r2SCAN run on La₂MgCu₄Ga₃ (P-4m2, No. 115) finished: bulk modulus = 81 GPa
r2SCAN run on ScCuGe (P-62m) finished: bulk modulus = 114 GPa